Computed values

compound  symmetry  case  method  remark  result  experiment
triclinic Al$_4$GaN$_3$As$_2$  P1, #1  -  vdW-DF-cx  -  calculated bandgap 1.15 eV  -
LaInO3  P63cm  -  r2SCAN  -  formation energy per atom -2.77 eV atom⁻¹  -
tetragonal Nd$_2$Ni$_2$In  P4/mbm, #127  (110) surface, outermost layer Ni, subsurface Nd$_2$Ni$_2$  r2SCAN  -  work function φ 3.81 eV  -
half-Heusler HfNiSn  F$\bar{4}$3m, #216  -  HSE06  -  ion-clamped dielectric constant 17.9; refr. index 4.23; optical anisotropy Δn 0.000; below-gap reflectance 0.381; electronic polarizability 11.4 Å³ per formula unit  -
cubic In$_3$GaSb$_4$  P$\bar{4}$3m, #215  -  the study of doping limits (r2SCAN+rVV10, against HSE06's band edges)  -  depth of the n-type pinning level below the bottom of the conduction band -0.60 eV; p-type Fermi level limit above E$_v$ -0.64 eV; lower of the n-type and p-type doping limits -0.64 eV  -
tetragonal Sc$_4$Pd$_3$Cu  P4/mmm, #123  -  r2SCAN  -  Re(ε) at 633 nm -4.9; optical dielectric constant (imaginary part, 633 nm) 5.4  -
orthorhombic Ca$_2$Cu$_3$  Immm, #71  -  PBEsol  -  volume 19.2 Å3/atom  -
monoclinic VMnPd$_3$  C2/c, #15  -  r2SCAN  -  density of electronic states at ε$_F$ 0.59 per eV per atom  -
Au2P2TeSe3  P1  -  r2SCAN  doubtful: it includes the strain energy of another functional's geometry  formation energy per atom -0.05 eV atom⁻¹  -
Sr$_2$Si(010) deposited on SnSe(100) [Pnma]  -  -  r2SCAN+rVV10  -  ideal work of separation 1.11 J/m^2; shortest nearest-neighbor distance across the interface 2.62 angstrom; interface dipole barrier -1.16 eV  -
La2Pd3AuZn4  P-4m2  -  r2SCAN  -  La 5d PDOS at E$_F$ (states/eV/La atom) 1.11; La 4f PDOS at E$_F$ (states/eV/La atom) 0.12; Pd 4d PDOS at E$_F$ (states/eV/Pd atom) 0.17; Au 5d PDOS at E$_F$ (states/eV/Au atom) 0.089; Zn 3d PDOS at E$_F$ (states/eV/Zn atom) 0.008  -
tetragonal SiO$_2$  I$\bar{4}$2d, #122  Si-site B (B$_\text{Si}$)  r2SCAN with HSE06 band edges  further charges may be stable  (-/0) acceptor level above the valence band 3.38 eV; (-/0) acceptor level below the conduction band 4.33 eV  -
monoclinic YInBr$_6$  C2, #5  -  r2SCAN+rVV10  -  mean force-constant self-term for Y 136 N/m; mean force-constant self-term for In 128 N/m; mean force-constant self-term for Br 66 N/m  -
tetragonal Ni$_7$AlSb$_2$P$_2$  I4/mmm, #139  -  r2SCAN  -  density of electronic states at ε$_F$ 0.27 per eV per atom  -
monoclinic TiPd$_2$Au$_4$  C2/m, #12  -  r2SCAN  -  shortest Ti–Pd bond length 2.76 angstrom; NN Au–Au separation 2.77 angstrom; shortest Pd–Au bond length 2.81 angstrom  -
monoclinic NiRh$_2$Sn$_6$  P2$_1$/c, #14  -  r2SCAN  -  unscreened plasma frequency 3.12 eV; root mean square (RMS) electron velocity on the Fermi surface 4.54 ×10⁵ m/s; resistivity–mean free path product (ρλ) 25.0 ×10⁻¹⁶ Ω m²; min. plasma freq. 2.60 eV; largest intraband plasma frequency 3.85 eV; best-axis ρλ 18.0 ×10⁻¹⁶ Ω m²  -
TiO2  C2  -  HSE06  -  calculated smallest valence-to-conduction band separation at the same k-point 4.54 eV  TiO2 (anatase, I41/amd): smallest direct gap = 3.5 eV
RhPtZnGa  Pmmm  -  r2SCAN  -  spectral width of the hyperbolic regime 0.00 eV; ⟨ε$_2$^inter⟩ (800–2500 nm) 34  -
Fm-3m Rb2Se(111) on C2/c Nb2O5(100)  -  -  r2SCAN+rVV10  -  ideal work of separation 0.34 J/m^2; shortest nearest-neighbor distance across the interface 2.96 angstrom; interface dipole barrier -1.78 eV  -
Ta3Cr4  I4/mmm  -  MACE-MPA-0 (machine-learned potential)  without LO-TO splitting  highest optical phonon frequency at Γ 266 cm^-1  -
orthorhombic PdF$_4$  Fdd2, #43  (100) surface, slab thickness = 11.5 Å  r2SCAN-L  -  surface EA 8.58 eV  -
tetragonal Nb$_2$AuAl  P4/mmm, #123  -  r2SCAN  -  Al quadrupolar coupling constant C$_Q$ (absolute value) 9.56 MHz; Al NQR frequency ν$_{NQR}$ (highest line) 2.87 MHz  -
orthorhombic CaAg$_2$GeS$_4$  I222, #23  -  r2SCAN  signs depend on the cell's orientation  e14 coefficient 0.61 C m⁻²; e25 coefficient 0.29 C m⁻²; e36 coefficient 0.76 C m⁻²  -
Sr6ScAl(BO3)6  R-3  temperature: 300  HSE06  -  c-axis lattice thermal conductivity at 300 K from the Boltzmann transport equation with HSE06 2.96 W/(m·K)  -
tetragonal Nb$_2$CuZn  P4/mmm, #123  -  r2SCAN  -  intensity reflection coefficient at 450 nm 56 %; intensity reflection coefficient at 550 nm 49 %; intensity reflection coefficient at 633 nm 50 %; intensity reflection coefficient at 650 nm 50 %  -
orthorhombic Sr$_2$Fe$_2$Rh$_3$B$_4$  Fmmm, #69  -  r2SCAN  -  largest atom-resolved magnetic moment 1.41 Bohr magnetons; J$_s$ 0.20 T; absolute value of the spin polarization at E$_F$ 33 %; energy of the lowest non-ferromagnetic order relative to the ferromagnetic state 5 meV per magnetic atom  -
largely disordered NiZr gate on a-Al$_2$O$_3$, with 4.5 O/nm² at the interface  -  -  r2SCAN  a learned potential made the glass  workfunction of the detached gate metal 3.614 eV  -
CuAu(101)/lithiophosphate-structured Li$_3$PO$_4$(110)  -  -  r2SCAN+rVV10  this method failed a lab check: a work of adhesion's change between two substrates  ideal work of separation 0.56 J/m^2; metal–substrate work of adhesion W$_a$ (not exceeding 2σ_metal) 0.56 J/m^2; Young's contact angle 127 °  -
tetragonal AgRuO$_4$  I4$_1$/a, #88  (001) surface, outermost layer 2 O, subsurface AgRu, pattern: 2 of 2 that end so  r2SCAN  -  outward shift δz of outer O atoms with respect to mid-slab 0.08 angstrom  -
monoclinic Mn$_2$ScTaO$_6$  P2$_1$/c, #14  -  r2SCAN + SOC  -  MAE density 0.18 MJ/m³; magnetic anisotropy ΔE 0.064 meV per magnetic atom  -
tetragonal Sr$_2$CoPtN  P4/mmm, #123  -  r2SCAN  -  B$_0$ 78 GPa  -
monoclinic GaAl$_3$As$_3$Sb  Cm, #8  (100) biaxial strain, ε = -0.5%  GFN1-xTB (tight binding)  -  strain energy per atom 0.426 meV atom⁻¹; average in-plane normal stress (+ tensile, − compressive) -0.615 GPa  -